DFT results

We ran HSE12s on IrCu2Al (space group F-43m) and found that its unit cell volume is 206.0 Å³ and its number of atoms in the cell is 16.

When Ga3AlPSb3 (space group R3m) is calculated with r²SCAN, the unit cell volume (hexagonal axes) is 643.1 Å³ and the number of atoms in the cell is 24.

When TiNbAl2 (space group P4/mmm) is calculated with PBEsol, the unit-cell volume is 64.00 Å³ and the number of formula units Z is 1.

We ran MACE-MPA-0 (machine-learned potential) on ZrTiTa2V4Ge4 (space group Pmm2) and found that its unit cell volume is 187.2 Å³, its number of formula units Z is 1 and its volume per atom is 15.60 Å³.

When CoGe2 (space group Cmce) is calculated with PBEsol, the unit cell volume (Z = 8) is 336.2 Å³ and the volume per atom is 14.01 Å³.

When MnFe2Co (space group Cmmm) is calculated with PET-OMat-S (machine-learned potential), the unit cell volume is 90.26 Å³, the number of atoms in the cell is 8 and the volume per atom is 11.28 Å³.

We ran PET-OMAD-S (machine-learned potential) on Mg2CaBN3 (space group P63/mmc) and found that its unit cell volume is 198.7 Å³ and its number of atoms in the cell is 14.

When Nb2MoPt (space group P4/mmm) is calculated with r2SCAN+SOC, the cell volume V is 66.79 Å³, the number of atoms in the cell is 4 and the volume per atom is 16.70 Å³.

When Ag3PO4 (space group P-43n) is calculated with r2SCAN+rVV10, the conventional cell volume is 214.2 Å³ and the number of atoms in the cell is 16.

When NiAs-type AlAs is calculated with BLYP, the unit-cell volume (4 atoms) is 79.87 Å³.

We ran r²SCAN on Ba2Au4Ga3Si (space group P-4m2) and found that its unit cell volume is 225.2 Å³ and its number of atoms in the cell is 10.

We ran r²SCAN on Ta5V4Mo (space group Cm) and found that its unit cell volume (20 atoms) is 317.9 Å³.

When LuNiC2 (space group Amm2) is calculated with PBEsol, the cell volume V is 89.44 Å³ and the number of formula units Z is 2.

We ran MACE-MPA-0 (machine-learned potential) on PdCd2Zn (space group Pmm2) and found that its unit cell volume is 71.71 Å³ and its number of formula units Z is 1.

When Zr8C3P2N3 (space group P-3m1) is calculated with r²SCAN, the volume of the unit cell (16 atoms) is 223.8 Å³.

We ran r2SCAN+rVV10 on PdTe (space group R3m) and found that its unit cell volume (hexagonal axes, Z = 9) is 402.5 Å³ and its volume per atom is 22.36 Å³.

When Al8CO4N4 (space group P3) is calculated with r²SCAN, the unit-cell volume is 380.1 Å³ and the number of formula units Z is 2.

When Nb8Pd (space group Fmmm) is calculated with r2SCAN+rVV10, the conventional cell volume (36 atoms) is 628.9 Å³.

When MgZn3O4 (space group Cm) is calculated with r²SCAN, the volume of the unit cell is 188.9 Å³ and the number of formula units Z is 2.

We ran r²SCAN on NaFeBr4 (space group P4/mmm) and found that its cell volume (Z = 1) is 209.3 Å³.

When VCr2SiC4 (space group P3m1) is calculated with r²SCAN, the volume of the conventional unit cell (Z = 1) is 83.46 Å³.

We ran PET-OMat-S (machine-learned potential) on FePtB2 (space group Pmc21) and found that its volume of the unit cell (Z = 2) is 75.61 Å³.

We ran SevenNet-l3i5 (machine-learned potential) on CaAu2ZrSn2 (space group R3m) and found that its unit cell volume (hexagonal axes) is 443.6 Å³ and its number of atoms in the cell is 18.

When Zn3PBi (space group Pmm2) is calculated with PBEsol, the cell volume V (Z = 1) is 107.8 Å³.